Simulation summary

compound  space group  theory  remark  result
L12 NbCo3  Pm-3m  HSE  -  unit cell volume 46.00 Å³; number of atoms in the cell 4
TaAl₂LiN₄  I4̄  r²SCAN  -  unit cell volume 182.7 Å³; number of formula units Z 2
Pd2B2O5  Pmma  r²SCAN  -  unit cell volume 264.6 Å³; number of atoms in the cell 18
GaIn₂AsSb₂  I4̄m2  LDA  -  unit cell volume (Z = 2) 356.1 Å³; volume per atom 29.68 Å³
In₂Hf  Cmmm  PET-OMat-S (machine-learned potential)  -  unit cell volume (Z = 4) 266.6 Å³
Bi₂Mg₂Ca  P3̄m1  r²SCAN  -  unit cell volume (5 atoms) 150.7 Å³
SrMgOS  R3m  PET-MAD-S 1.6 (machine-learned potential)  -  unit cell volume (hexagonal axes, 12 atoms) 212.3 Å³
NpAgLiCl₆  P3̄1c  r2SCAN+U  -  unit cell volume (18 atoms) 452.9 Å³
Ag₃NaCs₂F₁₂  R3̄  r²SCAN  -  unit cell volume (hexagonal axes) 945.5 Å³; number of atoms in the cell 54; volume per atom 17.51 Å³
AgCuAl4  R-3m  GGA-PBEsol  -  unit cell volume (hexagonal axes, 18 atoms) 305.1 Å³; volume per atom 16.95 Å³
Ca₅SrO₆  C2/m  MACE-MPA-0 (machine-learned potential)  -  unit cell volume 352.6 Å³; number of atoms in the cell 24
Bi₂AuPdBa  P2₁/m  r2SCAN+rVV10  -  unit cell volume 274.2 Å³; number of atoms in the cell 10
PdPt₂Fe₈Mn  Amm2  MACE-MPA-0 (machine-learned potential)  not the ground state  unit cell volume (24 atoms) 314.9 Å³
AlCu₂Li₃  P3̄m1  r²SCAN  -  unit cell volume 82.08 Å³; number of formula units Z 1; volume per atom 13.68 Å³
Pd₃Ni₂MnGe₃  Amm2  GGA-PBEsol  -  unit cell volume (18 atoms) 247.2 Å³
Ga2Al2SbAs3  Amm2  PET-OMat-S (machine-learned potential)  -  unit cell volume 404.1 Å³; number of formula units Z 2
SrBaAs₂  P6̄m2  GGA-PBEsol  -  unit cell volume (4 atoms) 130.3 Å³
Hf4Ni4Si3Ge  P-43m  GGA-PBE  -  unit cell volume 195.3 Å³; number of formula units Z 1
PtN2O2  R-3m  r2SCAN+rVV10  -  unit cell volume (hexagonal axes) 199.5 Å³; number of atoms in the cell 15; volume per atom 13.30 Å³
NaPb3  Pm-3m  r²SCAN  -  unit cell volume (4 atoms) 117.2 Å³
SnPt₂Rh₈  C2/m  r²SCAN  -  unit cell volume (22 atoms) 318.8 Å³
Mg₂ScLiSi₂  P4̄m2  r2SCAN+rVV10  -  unit cell volume (6 atoms) 125.1 Å³; volume per atom 20.85 Å³
cadmium metavanadate  Amm2  PET-OMAD-S+D3(BJ) (machine-learned potential)  -  unit cell volume (Z = 2) 300.0 Å³
rock salt yttrium monobismuthide  -  GGA-PBEsol  -  unit cell volume 242.6 Å³; number of formula units Z 4